Calculated properties

WC gives trigonal C3 Hf1 Zr2 in P3m1, no. 156 a cell volume (Z = 1) of 95.82 Å³.
PET-OMat-S (machine-learned potential) predicts that cubic ordered CdTe0.25Se0.75 in Pm-3m, no. 221 has a cell volume of 200.8 Å³ and a number of atoms in the cell of 8.
DFT (r2SCAN) predicts that monoclinic SiS2 (silicon disulfide) in C2, no. 5 has a cell volume of 622.1 Å³ and a number of atoms in the cell of 24.
hybrid DFT (HSE06) predicts that monoclinic Pd1 Pt3 Te4 in C2/m, no. 12 has a cell volume (16 atoms) of 344.5 Å³.
DFT (r2SCAN) predicts that trigonal Ba1 Cu1 F6 Na1 in P312, no. 149 has a cell volume of 142.7 Å³, a number of formula units Z of 1 and a volume per atom of 15.85 Å³.
r²SCAN+D3(BJ) gives monoclinic ordered In0.75Ga0.25Te0.375Se0.625 in Pm, no. 6 a cell volume (16 atoms) of 491.7 Å³ and a volume per atom of 30.73 Å³.
DFT (r2SCAN) gives orthorhombic Be4 Co1 Nb1 in Cmmm, no. 65 a cell volume (12 atoms) of 119.5 Å³ and a volume per atom of 9.960 Å³.
DFT-PBE gives Mg4Se3S in Pm-3m a cell volume of 160.9 Å³ and a number of formula units Z of 1.